Simulation summary

Task: estimate the r²SCAN+rVV10 result for cubic K2SBr6 (space group Fm-3m, cubic).
Answer: energy above the convex hull 22 meV atom⁻¹, cohesive energy E_c 2.43 eV/atom and crystallographic density D_x 3.70 g cm⁻³

Q: What does r²SCAN+rVV10 give for K2ZnTe2 (space group Ibam)?
A: The energy above the convex hull is 0.0 meV atom⁻¹, the cohesive energy E_c is 2.74 eV/atom, the crystallographic density D_x is 3.81 g cm⁻³ and the spin-orbit-corrected formation energy per atom is -1.023 eV/atom.

Q: What does r²SCAN+rVV10 give for CsBeAs (space group C2/m)?
A: The energy above the convex hull is 0.0 meV atom⁻¹, the cohesive energy E_c is 3.17 eV/atom and the crystallographic density D_x is 4.21 g cm⁻³.

Q: What does r²SCAN+rVV10 give for monoclinic PoI (space group C2/m, monoclinic)?
A: The energy above the convex hull is 12 meV atom⁻¹, the cohesive energy E_c is 2.10 eV/atom, the crystallographic density D_x is 6.80 g cm⁻³ and the spin-orbit-corrected formation energy per atom is -0.126 eV/atom.

Q: What does r²SCAN+rVV10 give for cubic ordered Mg0.75Hg0.25Po (space group P-43m, cubic)?
A: The energy above the convex hull is 21 meV atom⁻¹, the cohesive energy E_c is 2.54 eV/atom, the crystallographic density D_x is 6.26 g cm⁻³ and the spin-orbit-corrected formation energy per atom is -0.450 eV/atom.

Task: estimate the r²SCAN+rVV10 result for monoclinic Al(SeH)Se (space group Pm, monoclinic).
Answer: energy above the convex hull 12 meV atom⁻¹, cohesive energy E_c 3.49 eV/atom and crystallographic density D_x 3.52 g cm⁻³

Q: What does r²SCAN+rVV10 give for monoclinic LaAlTe2 (space group Pm, monoclinic)?
A: The energy above the convex hull is 54 meV atom⁻¹, the cohesive energy E_c is 4.48 eV/atom, the crystallographic density D_x is 5.97 g cm⁻³ and the spin-orbit-corrected formation energy per atom is -1.227 eV/atom.

Task: estimate the r²SCAN+U result for triclinic CuOsF6 (space group P-1, triclinic).
Answer: energy above the convex hull 24 meV atom⁻¹, crystallographic density D_x 6.06 g cm⁻³ and spin-orbit-corrected formation energy per atom -1.895 eV/atom